DFT results

In₂Mn₃Cl₈ in P6₃mc, hexagonal
functional: r2SCAN+rVV10
unit-cell volume (26 atoms): 701.0 Å³

Rb₆HCl₂F₃ in C2/m, monoclinic
functional: r2SCAN+rVV10
unit cell volume (24 atoms): 639.8 Å³

Bi₂LuNaO₆ in R3, rhombohedral
functional: DFT (r2SCAN)
cell volume V (hexagonal axes, Z = 3): 439.7 Å³

Al₃Co₂Nb in P4/mmm, tetragonal
functional: DFT (PBEsol)
volume of the unit cell: 77.45 Å³
number of formula units Z: 1

Sn₂GeO₆ in P4₂/mnm, tetragonal
functional: DFT (r2SCAN)
unit cell volume (Z = 2): 200.0 Å³

HfZnO₃ in R3c, rhombohedral
functional: hybrid DFT (HSE06)
cell volume V (hexagonal axes): 347.7 Å³
number of formula units Z: 6

KH₂PO₃Se in Cm, monoclinic
functional: DFT (r2SCAN)
cell volume: 237.6 Å³
number of atoms in the cell: 16
volume per atom: 14.85 Å³

Al₅Si₁₈C₂₀PN₄ in Pm, monoclinic
functional: DFT (r2SCAN)
unit cell volume: 498.2 Å³
number of atoms in the cell: 48
volume per atom: 10.38 Å³

Ca3Mg6Sb2NAs3 in P31m
functional: BEEF-vdW
cell volume V: 372.7 Å³
number of atoms in the cell: 15
volume per atom: 24.85 Å³

CdHg2ZnTe4 in Pmm2
functional: r2SCAN0
volume of the conventional unit cell: 264.1 Å³
number of formula units Z: 1

AlAg₈ in I4/mmm, tetragonal
functional: hybrid DFT (HSE06)
conventional cell volume (Z = 2): 313.1 Å³

InSb₃O₁₄P₂ in R3̄m, rhombohedral
functional: rev-vdW-DF2
volume of the unit cell (hexagonal axes, 60 atoms): 807.0 Å³

Ni₃Cr in P6̄m2, hexagonal
functional: SevenNet-l3i5 (machine-learned potential)
cell volume: 44.06 Å³
number of formula units Z: 1

Heusler GaNbNi₂ in Fm3̄m, cubic
functional: revTPSS
conventional cell volume: 206.6 Å³
number of atoms in the cell: 16

Al₅Ag₄La₂ in Fmmm, orthorhombic
functional: DFT (r2SCAN)
unit-cell volume: 928.4 Å³
number of formula units Z: 4

W₂SSe₃ in P6̄m2, hexagonal
functional: GFN1-xTB (tight binding)
cell volume: 219.9 Å³
number of formula units Z: 2
volume per atom: 18.32 Å³